* Mn3Ir (P63/mmc): G0W0 from PBEsol excited-electron lifetime at 2 eV from one-shot GW on top of PBEsol 2.5 fs, hot-electron inelastic scattering length at 2 eV by G0W0 starting from PBEsol 0.5 nm, hot-electron inelastic scattering length at 5 eV by G0W0 starting from PBEsol 0.8 nm, G0W0/PBEsol hot-hole lifetime at 2 eV 3.4 fs, hole λ_inel (2 eV, G₀W₀ on PBEsol) 0.6 nm, λ_maj/λ_min for 2 eV electrons (G0W0/PBEsol) 3.4